{"formula": "YCo₃B₂", "sg": "P6/mmm", "case": "under 20 GPa pressure", "xc": "PBEsol+DMFT", "linear specific heat coefficient γ [mJ/(mol K²)]": 8.130, "observed": "YCo3B2 (P6/mmm) at ambient pressure: Sommerfeld coefficient 13.92 mJ/(mol K²) (specific heat)"}
{"formula": "Ge₃F₈", "sg": "P2₁/c", "xc": "r2SCAN+rVV10", "vib. entropy (50 K) [J/(mol K)]": 29, "vib. entropy (100 K) [J/(mol K)]": 86, "vib. entropy (200 K) [J/(mol K)]": 194, "vib. entropy (298 K) [J/(mol K)]": 279, "vib. entropy (600 K) [J/(mol K)]": 453, "vib. entropy (1000 K) [J/(mol K)]": 588}
{"formula": "LiNbO3-type MgGeO₃", "xc": "r2SCAN, harmonic", "upper-to-lower edge frequency ratio of the lowest phonon band gap (r2SCAN, 1 if no gap)": 1.07, "zero-point energy (ZPE) calculated with r2SCAN [meV atom⁻¹]": 78.4, "entropy of lattice vibrations at 298 K at the r2SCAN level [J/(mol K)]": 69.5, "observed": "MgGeO3 (phase not stated): standard entropy 70.5 J/(mol K) (298 K)"}
{"formula": "Nb₂V₄Fe₃N₃", "sg": "C2/c", "xc": "r2SCAN meta-GGA", "energy above the hull (EAH) [meV atom⁻¹]": 98, "E_coh per atom [eV per atom]": 5.71, "DOS at EF [per eV per atom]": 0.59, "bare linear specific-heat coefficient γb [mJ/(mol K²)]": 16.7, "ρ_calc [g/cc]": 7.22}